{"formula": "thallium bismuth telluride", "sg": "R-3m", "xc": "r2SCAN+rVV10", "formation energy per atom [eV/atom]": -0.3}
{"formula": "ScZnCrO4", "sg": "Imma", "case": "neutral Cr-on-Sc antisite, 28-atom cell", "xc": "PBE0", "calculated largest energy gap near the Fermi level [eV]": 4.974, "calculated occupied-unoccupied gap [eV]": 4.974, "net μ_spin per cell [Bohr magnetons]": 3, "maximum site-projected spin moment [Bohr magnetons]": 2.626}
{"formula": "ZnSnSi2O6", "sg": "C2/c", "xc": "r2SCAN shifted to the HSE06 gap", "refractive index in the long-wavelength limit": 1.82, "high-frequency dielectric constant ε∞": 3.33, "refractive index at 589 nm": 1.87, "static electronic birefringence": 0.093, "birefringence Δn at 589 nm": 0.110, "V-number": 25}
{"formula": "Fr2ZnTe2", "sg": "C2/c", "case": "arsenic dopant on a tellurium site, site fraction 1/12", "xc": "DFT (PBEsol)", "ΔE_sub [eV]": 1.9}
{"formula": "Ca2Ni12Si7", "sg": "P-6", "xc": "DFT (r2SCAN)", "unscreened Drude plasma energy [eV]": 2.53, "lowest bare plasma energy over all polarisations [eV]": 2.02, "lowest plasmon frequency [eV]": 17.76, "−ε1/ε2 at 633 nm": 0.21, "solar absorptivity of the opaque material [%]": 40, "T_lum (film thickness 10 nm) [%]": 30}
{"formula": "zincospiroffite (Zn2Te3O8)", "xc": "r2SCAN+U, scaled to measurement", "Mn²⁺ emission energy (r2SCAN+U) [eV]": 1.69}
{"formula": "TaSeS2", "sg": "Pnma", "xc": "DFT (r2SCAN)", "formation energy per atom [eV/atom]": -0.8}
{"formula": "YSc3As4", "sg": "Cmmm", "xc": "DFT (r2SCAN)", "avg. Im ε_inter for λ from 800 to 2500 nm": 7.4}
{"formula": "SrAg2InF8", "sg": "P-1", "xc": "DFT (r2SCAN)", "dNN(In–F) [Å]": 2.10, "dNN(Ag–F) [Å]": 2.20, "dNN(Sr–F) [Å]": 2.45}
{"formula": "tetragonal CsPb2Cl5", "xc": "r2SCAN+rVV10", "remark": "without LO-TO splitting", "maximum zone-center phonon frequency (no LO-TO splitting) [cm-1]": 220}
{"formula": "ZrTiRh", "sg": "P4/nmm", "xc": "DFT (r2SCAN)", "ρ [g/cm^3]": 7.763, "⟨dNN⟩ [Å]": 2.738, "cell length a [Å]": 3.152, "length of lattice vector c [Å]": 10.42, "mean Rh-site bond distance (CN = 13) [Å]": 2.918}
{"formula": "Cd4HgS3Se2", "sg": "R3m", "case": "(010) surface, 6.3 Å film", "xc": "hybrid DFT (HSE06)", "surface ionization potential [eV]": 6.3}
{"formula": "LiBaCeTe3", "sg": "Cmcm", "xc": "r2SCAN+rVV10", "formation energy per atom [eV/atom]": -1.7}
{"formula": "MgHfPtZn", "sg": "F-43m", "xc": "HSE12s", "frequency of the lowest Γ-point optical mode (negative values denote imaginary frequencies) [cm-1]": 91.57}
{"formula": "barium pyrovanadate", "sg": "P-1", "xc": "DFT (r2SCAN)", "shear modulus G [GPa]": 21.4, "Young modulus [GPa]": 55.7, "Poisson ratio (ν)": 0.30, "ρ [g/cm^3]": 4.50, "bulk modulus [GPa]": 44.4, "universal anisotropy index (5G_V/GR + KV/KR − 6)": 2.1}
{"formula": "Fr3Cu3Sb2", "sg": "R-3m", "xc": "hybrid DFT (HSE06)", "mean atomic volume [Å³ per atom]": 38}
{"formula": "Ti3Nb2C3N2", "sg": "R-3m", "case": "(10-17)-oriented surface", "xc": "DFT (r2SCAN)", "surface energy [J m-2]": 1.9}
{"formula": "Pd2CuP", "sg": "Pnma", "xc": "DFT (r2SCAN)", "dNN(Cu–P) [Å]": 2.32, "dNN(Pd–P) [Å]": 2.40}
{"formula": "CrTiTe4", "sg": "C2/m", "case": "scheme: MBD-FI, parts: layers", "xc": "HSE06 without dispersion (on r2SCAN+rVV10's structures)", "E_exf (HSE06, no dispersion) [meV/Å²]": -0.5}
{"formula": "EuAlB3O7", "sg": "Cmme", "xc": "DFT (r2SCAN)", "opposite-spin valence band edge below the VBM [eV]": 5.32, "conduction band edge splitting ΔEc between spin channels [eV]": 0.62}
{"formula": "Al2TeSe2", "sg": "I41md", "case": "temp. 600 K", "xc": "r2SCAN+rVV10", "lattice thermal conductivity along the a axis [W m⁻¹ K⁻¹]": 1.7, "lattice thermal conductivity along the b axis [W m⁻¹ K⁻¹]": 1.7, "c-axis phonon thermal conductivity kph [W m⁻¹ K⁻¹]": 1.9}
{"formula": "CaYAgS3", "sg": "Cmcm", "xc": "DFT (r2SCAN)", "E_above_hull [meV per atom]": 87, "cohesive energy per atom [eV/atom]": 4.77, "ρ [g/cm^3]": 4.19}
{"formula": "Ba2SrIn2O6", "sg": "I4/mmm", "xc": "DFT (r2SCAN)", "E_above_hull [meV per atom]": 0.0, "cohesive energy per atom [eV/atom]": 4.97, "ρ [g/cm^3]": 6.26}
{"formula": "YRu2Zn20", "sg": "Fd-3m", "case": "(111) surface, ending in Y over 3 Zn and, on the other side, ending in 3 Zn over 3 Zn and 6 Zn", "xc": "DFT (r2SCAN)", "mean specific surface energy [J m-2]": 1.30, "average isotropic surface stress (positive = tensile) [N/m]": 0.7}
{"formula": "Hf2Ni9Ge", "sg": "P4/mmm", "xc": "DFT (r2SCAN)", "formation energy per atom [eV/atom]": -0.4}
{"formula": "CsAuPb2", "sg": "Cmcm", "xc": "DFT (r2SCAN)", "formation energy per atom [eV/atom]": -0.3}
{"formula": "CaCoZn2Ga", "sg": "P4/mmm", "xc": "DFT (r2SCAN)", "unscreened Drude plasma energy [eV]": 2.88, "lowest bare plasma energy over all polarisations [eV]": 2.76, "lowest plasmon frequency [eV]": 12.79, "solar absorptivity of the opaque material [%]": 53, "T_lum (film thickness 10 nm) [%]": 22, "energy width ΔE of the hyperbolic window [eV]": 0.00}
{"formula": "Zn2PN3", "sg": "Cmc21", "xc": "AM05", "formation energy per atom [eV/atom]": -0.4}
{"formula": "cubic Rb2S(111) on top of cubic Si(110), lattice match 2", "xc": "r2SCAN+rVV10", "work of separation W_sep [J m-2]": 0.277, "minimum interfacial distance [Å]": 3.48, "interface dipole (ID) [eV]": -2.09}
{"formula": "NbIrCo", "sg": "P63/mmc", "case": "uniaxial [11-20] strain of +2.4%", "xc": "DFT (r2SCAN)", "⟨ε⊥⟩ [%]": -0.666}
{"formula": "Cs2IrF5", "sg": "P4/mmm", "xc": "DFT (r2SCAN)", "remark": "doubtful", "electron effective mass [m_0]": 0.65}
{"formula": "ZnMnIn2Br6", "sg": "P1", "xc": "r2SCAN+U+rVV10", "absolute value of the nuclear quadrupole coupling constant of manganese [MHz]": 22.2, "Mn NQR frequency ν_NQR (highest line) [MHz]": 5.91}